Calculated properties

[DFT-r2SCAN] MgRh2In (No. 123): CIELAB lightness = 79, a* value = -1, CIE 1976 b* coordinate = 2, chroma in the CIE L*a*b* colour space = 2
[r2SCAN+rVV10] SrAuSb (No. 187): CIELAB lightness = 73, a* value = 0.00, CIE 1976 b* coordinate = -1, chroma in the CIE L*a*b* colour space = 1
[DFT-r2SCAN] SrGe5 (No. 74): CIELAB lightness = 83, a* value = 0.00, CIE 1976 b* coordinate = 0.00, chroma in the CIE L*a*b* colour space = 0.00
[DFT-r2SCAN] BaIr2PdGa4 (No. 166): CIELAB lightness = 78, a* value = -1, CIE 1976 b* coordinate = 7, chroma in the CIE L*a*b* colour space = 7